Compound	Space group	System	Functional	(11$\bar{2}$0) out-of-plane strain [%]
KInO$_2$	P6$_3$/mmc, no. 194	ε$_{biax}$ = +2% in the (11$\bar{2}$0) plane	DFT (r2SCAN)	-1.151
Ga$_3$Al$_2$P$_4$Sb	R3m, no. 160	ε$_{biax}$ = -2.25% in the (11$\bar{2}$0) plane	DFT (r2SCAN)	1.413